* triclinic KPuSe$_{4}$Si (space group P$\bar{1}$): r2SCAN+rVV10 closest Si–Se contact distance 2.24 angstrom, closest Pu–Se contact distance 2.94 angstrom, closest K–Se contact distance 3.28 angstrom
* triclinic C$_{4}$H$_{9}$NO$_{2}$S (space group P$\bar{1}$): r2SCAN+rVV10 closest H–N contact distance 1.03 angstrom, closest C–H contact distance 1.09 angstrom, closest C–O contact distance 1.26 angstrom, closest H–S contact distance 1.35 angstrom
* SbPO2Cl6 (space group P21/c): r2SCAN+rVV10 closest P–O contact distance 1.51 angstrom, closest P–Cl contact distance 1.97 angstrom, closest Sb–O contact distance 2.07 angstrom, closest Sb–Cl contact distance 2.32 angstrom
* orthorhombic AuCaPdY (space group Amm2): r2SCAN meta-GGA closest Pd–Au contact distance 2.88 angstrom, closest Ca–Pd contact distance 2.97 angstrom, closest Y–Pd contact distance 3.01 angstrom
* orthorhombic CeS$_{3}$Yb (space group Cmcm): r2SCAN meta-GGA closest Yb–S contact distance 2.64 angstrom, closest Ce–S contact distance 2.76 angstrom
* trigonal CeK$_{3}$O$_{8}$V$_{2}$ (space group P$\bar{3}$m1): r2SCAN+U closest V–O contact distance 1.65 angstrom, closest Ce–O contact distance 2.36 angstrom, closest K–O contact distance 2.53 angstrom
* hexagonal Mg$_{2}$Mo$_{3}$O$_{8}$ (space group P6$_{3}$mc): r2SCAN+U closest Mg–O contact distance 1.89 angstrom, closest Mo–O contact distance 2.00 angstrom
* orthorhombic HNS$_{7}$ (space group Pnma): r2SCAN+rVV10 closest N–H contact distance 1.02 angstrom, closest N–S contact distance 1.67 angstrom, smallest sulfur–sulfur separation d$_{min}$ 2.05 angstrom